DFT results

hcp iron / r2SCAN / unit cell volume (2 atoms) 19.74 Å³